{"formula": "As₄Se₅", "sg": "P2₁/m, #11", "case": "at 3 GPa", "xc": "r2SCAN+D3(BJ)", "d_max from As to its first coordination shell [angstrom]": 2.491, "volume change [%]": -11.78}